Simulation summary

Formula & Symmetry & System & Method & Remark & Result \\
\hline
tetragonal TiSnO₄ & No. 109 & Hᵢ defect & r2SCAN with HSE06 band edges & further charges may be stable & no-phonon line energy for hole trapping by the defect in charge state 0 3.18 eV; relaxation energy for hole capture in charge state 0 0.80 eV; average phonon energy for hole capture in charge state 0 80 meV; HR factor S, lower limit (h⁺ capture, charge state 0) 10.1; classical nonradiative hole-trapping barrier (defect charge 0 before capture) 1.76 eV; PL peak position for radiative hole capture by the 0 charge state 2.38 eV \\
YAG (Y₃Al₅O₁₂) & - & Ta_Y defect & hybrid DFT (HSE06) & - & no-phonon line energy for hole trapping by the defect in charge state +1 3.47 eV; relaxation energy for hole capture in charge state +1 0.97 eV; average phonon energy for hole capture in charge state +1 79 meV; HR factor S, lower limit (h⁺ capture, charge state +1) 12.3; classical nonradiative hole-trapping barrier (defect charge +1 before capture) 1.60 eV; PL peak position for radiative hole capture by the +1 charge state 2.50 eV \\
orthorhombic Sr₂LaGaO₅ & No. 69 & vanadium dopant on a gallium site & r2SCAN with HSE06 band edges & - & zero-phonon transition energy for electron capture by the q = +2 defect 2.56 eV; relaxation energy for electron capture in charge state +2 1.14 eV; mean phonon energy ħω for electron capture at q = +2 81 meV; lower limit on the Huang–Rhys factor for electron capture by a center of charge +2 14.0; classical NMP barrier (e⁻ capture, initial charge state +2) 0.45 eV; luminescence peak if a centre of charge +2 captures an electron radiatively 1.42 eV \\
cubic YSc₃O₆ & No. 206 & V_Y defect & r2SCAN with HSE06 band edges & - & zero-phonon transition energy for electron capture by the q = -2 defect 3.66 eV; relaxation energy for electron capture in charge state -2 1.19 eV; mean phonon energy ħω for electron capture at q = -2 58 meV; lower limit on the Huang–Rhys factor for electron capture by a center of charge -2 20.5; classical NMP barrier (e⁻ capture, initial charge state -2) 1.27 eV; luminescence peak if a centre of charge -2 captures an electron radiatively 2.46 eV \\
orthorhombic AgHg₂BS₄ & No. 31 & S_Hg defect & r2SCAN with HSE06 band edges & further charges may be stable & zero-phonon transition energy for electron capture by the q = +1 defect 0.92 eV; relaxation energy for electron capture in charge state +1 0.52 eV; mean phonon energy ħω for electron capture at q = +1 28 meV; classical NMP barrier (e⁻ capture, initial charge state +1) 0.08 eV \\
monoclinic BaMoO₃(SeO₃) & No. 14 & K_Ba defect & r2SCAN with HSE06 band edges & - & zero-phonon transition energy for electron capture by the q = 0 defect 3.34 eV; relaxation energy for electron capture in charge state 0 1.24 eV; mean phonon energy ħω for electron capture at q = 0 62 meV; lower limit on the Huang–Rhys factor for electron capture by a center of charge 0 20.1; classical NMP barrier (e⁻ capture, initial charge state 0) 0.89 eV; luminescence peak if a centre of charge 0 captures an electron radiatively 2.10 eV \\
RbC4N5 & P21/c & O on N's site, site 4e at 0.43 0.22 0.77 & r2SCAN with HSE06 band edges & - & zero-phonon transition energy for electron capture by the q = +1 defect 2.53 eV; relaxation energy for electron capture in charge state +1 0.62 eV; mean phonon energy ħω for electron capture at q = +1 147 meV; classical NMP barrier (e⁻ capture, initial charge state +1) 1.48 eV; luminescence peak if a centre of charge +1 captures an electron radiatively 1.92 eV \\
tetragonal Zn₂OS & No. 122 & Oᵢ defect & r2SCAN with HSE06 band edges & - & zero-phonon transition energy for electron capture by the q = +1 defect 1.91 eV; relaxation energy for electron capture in charge state +1 0.92 eV; mean phonon energy ħω for electron capture at q = +1 45 meV; classical NMP barrier (e⁻ capture, initial charge state +1) 0.27 eV; luminescence peak if a centre of charge +1 captures an electron radiatively 0.99 eV; luminescence band width at room temperature for capture of an electron by the defect with charge +1 0.57 eV \\
scheelite-type CaMoO₄ & No. 88 & Nb_Mo defect & r2SCAN with HSE06 band edges & further charges may be stable & zero-phonon transition energy for electron capture by the q = 0 defect 3.43 eV; relaxation energy for electron capture in charge state 0 1.16 eV; mean phonon energy ħω for electron capture at q = 0 57 meV; lower limit on the Huang–Rhys factor for electron capture by a center of charge 0 20.5; classical NMP barrier (e⁻ capture, initial charge state 0) 1.11 eV; luminescence peak if a centre of charge 0 captures an electron radiatively 2.27 eV \\
tetragonal AgGaS₂ & - & V_Ga defect & hybrid DFT (HSE06) & further charges may be stable & zero-phonon transition energy for electron capture by the q = +1 defect 1.21 eV; relaxation energy for electron capture in charge state +1 1.55 eV; mean phonon energy ħω for electron capture at q = +1 18 meV; lower limit on the Huang–Rhys factor for electron capture by a center of charge +1 87.0; classical NMP barrier (e⁻ capture, initial charge state +1) 0.02 eV \\
rhombohedral Sc₆WO₁₂ & No. 148 & Cl_O defect, Wyckoff site 18f, x = 0.02, y = 0.18, z = 0.88 & r2SCAN with HSE06 band edges & further charges may be stable & no-phonon line energy for hole trapping by the defect in charge state 0 3.65 eV; relaxation energy for hole capture in charge state 0 0.93 eV; average phonon energy for hole capture in charge state 0 78 meV; HR factor S, lower limit (h⁺ capture, charge state 0) 11.9; classical nonradiative hole-trapping barrier (defect charge 0 before capture) 1.99 eV; PL peak position for radiative hole capture by the 0 charge state 2.72 eV \\
Zn₂SiO₄ phase III & - & Li_Zn defect & r2SCAN with HSE06 band edges & further charges may be stable & zero-phonon transition energy for electron capture by the q = 0 defect 3.22 eV; relaxation energy for electron capture in charge state 0 1.30 eV; mean phonon energy ħω for electron capture at q = 0 69 meV; lower limit on the Huang–Rhys factor for electron capture by a center of charge 0 19.0; classical NMP barrier (e⁻ capture, initial charge state 0) 0.70 eV; luminescence peak if a centre of charge 0 captures an electron radiatively 1.91 eV \\
monoclinic Ag₂Al₂Se₃S & No. 5 & Se_Al defect & r2SCAN with HSE06 band edges & - & no-phonon line energy for hole trapping by the defect in charge state -1 1.28 eV; relaxation energy for hole capture in charge state -1 0.29 eV; average phonon energy for hole capture in charge state -1 20 meV; classical nonradiative hole-trapping barrier (defect charge -1 before capture) 0.84 eV; PL peak position for radiative hole capture by the -1 charge state 0.99 eV; photoluminescence linewidth at room temperature for recombination of a valence-band hole with the defect in charge state -1 0.30 eV \\
brannerite-type CdV2O6 & C2/m & Cd vacancy & r2SCAN with HSE06 band edges & - & zero-phonon transition energy for electron capture by the q = +3 defect 2.93 eV; luminescence peak if a centre of charge +3 captures an electron radiatively 1.24 eV; luminescence band width at room temperature for capture of an electron by the defect with charge +3 0.73 eV \\
chalcopyrite BeSiP₂ & - & As_Si defect & r2SCAN with HSE06 band edges & - & no-phonon line energy for hole trapping by the defect in charge state 0 1.50 eV; relaxation energy for hole capture in charge state 0 0.15 eV; average phonon energy for hole capture in charge state 0 45 meV; HR factor S, lower limit (h⁺ capture, charge state 0) 3.3; classical nonradiative hole-trapping barrier (defect charge 0 before capture) 3.09 eV; PL peak position for radiative hole capture by the 0 charge state 1.35 eV \\
ZnInGaO4 & R3m & Rh on Zn's site & hybrid DFT (HSE06) & further charges may be stable & zero-phonon transition energy for electron capture by the q = +2 defect 1.90 eV; relaxation energy for electron capture in charge state +2 1.10 eV; mean phonon energy ħω for electron capture at q = +2 73 meV; lower limit on the Huang–Rhys factor for electron capture by a center of charge +2 15.1; classical NMP barrier (e⁻ capture, initial charge state +2) 0.15 eV; luminescence peak if a centre of charge +2 captures an electron radiatively 0.80 eV \\
cubic Zn₄P₆N₁₂S & No. 217 & V_N defect & r2SCAN with HSE06 band edges & further charges may be stable & no-phonon line energy for hole trapping by the defect in charge state -1 3.05 eV; relaxation energy for hole capture in charge state -1 0.81 eV; average phonon energy for hole capture in charge state -1 76 meV; classical nonradiative hole-trapping barrier (defect charge -1 before capture) 1.54 eV; PL peak position for radiative hole capture by the -1 charge state 2.23 eV; photoluminescence linewidth at room temperature for recombination of a valence-band hole with the defect in charge state -1 0.62 eV \\
cubic Ca₆HfO₈ & No. 225 & Oᵢ defect & r2SCAN with HSE06 band edges & - & no-phonon line energy for hole trapping by the defect in charge state -1 3.25 eV; relaxation energy for hole capture in charge state -1 2.27 eV; PL peak position for radiative hole capture by the -1 charge state 0.98 eV; photoluminescence linewidth at room temperature for recombination of a valence-band hole with the defect in charge state -1 0.86 eV \\
monoclinic Y(SeO₃)F & No. 11 & Cl_O defect, Wyckoff position 2e at (0.08, 0.25, 0.48) & r2SCAN with HSE06 band edges & - & no-phonon line energy for hole trapping by the defect in charge state -1 3.17 eV; relaxation energy for hole capture in charge state -1 1.19 eV; average phonon energy for hole capture in charge state -1 54 meV; classical nonradiative hole-trapping barrier (defect charge -1 before capture) 0.82 eV; PL peak position for radiative hole capture by the -1 charge state 1.98 eV; photoluminescence linewidth at room temperature for recombination of a valence-band hole with the defect in charge state -1 0.68 eV \\
clinopyroxene ZnSiO₃ & - & Si_Zn defect, Wyckoff position 4e at (0, 0.77, 0.25) & r2SCAN with HSE06 band edges & further charges may be stable & no-phonon line energy for hole trapping by the defect in charge state +1 4.69 eV; relaxation energy for hole capture in charge state +1 2.54 eV; average phonon energy for hole capture in charge state +1 60 meV; HR factor S, lower limit (h⁺ capture, charge state +1) 42.1; classical nonradiative hole-trapping barrier (defect charge +1 before capture) 0.45 eV; PL peak position for radiative hole capture by the +1 charge state 2.15 eV \\
beta-AgVO₃ & No. 8 & Mo_V defect, 2a site at (0.42, 0, 0.64) & r2SCAN with HSE06 band edges & - & no-phonon line energy for hole trapping by the defect in charge state 0 2.20 eV; relaxation energy for hole capture in charge state 0 0.30 eV; average phonon energy for hole capture in charge state 0 72 meV; PL peak position for radiative hole capture by the 0 charge state 1.89 eV \\
gurimite (Ba₃V₂O₈) & - & Si_V defect & r2SCAN with HSE06 band edges & - & zero-phonon transition energy for electron capture by the q = 0 defect 3.94 eV; relaxation energy for electron capture in charge state 0 0.97 eV; mean phonon energy ħω for electron capture at q = 0 51 meV; lower limit on the Huang–Rhys factor for electron capture by a center of charge 0 19.1; classical NMP barrier (e⁻ capture, initial charge state 0) 2.27 eV; luminescence peak if a centre of charge 0 captures an electron radiatively 2.97 eV \\
orthorhombic Ca₃InP₃ & No. 62 & V_P defect, crystallographic site 4c, frac. coords. [0.25, 0.25, 0.63] & r2SCAN with HSE06 band edges & further charges may be stable & zero-phonon transition energy for electron capture by the q = +3 defect 1.40 eV; relaxation energy for electron capture in charge state +3 0.49 eV; mean phonon energy ħω for electron capture at q = +3 19 meV; classical NMP barrier (e⁻ capture, initial charge state +3) 0.42 eV; luminescence peak if a centre of charge +3 captures an electron radiatively 0.91 eV; luminescence band width at room temperature for capture of an electron by the defect with charge +3 0.38 eV \\
cubic Mg₃ZnTe₄ & No. 215 & V_Mg defect & r2SCAN+rVV10 with HSE06 band edges & further charges may be stable & zero-phonon transition energy for electron capture by the q = -1 defect 1.39 eV; relaxation energy for electron capture in charge state -1 0.41 eV; mean phonon energy ħω for electron capture at q = -1 21 meV; lower limit on the Huang–Rhys factor for electron capture by a center of charge -1 19.7; classical NMP barrier (e⁻ capture, initial charge state -1) 0.59 eV; luminescence peak if a centre of charge -1 captures an electron radiatively 0.98 eV \\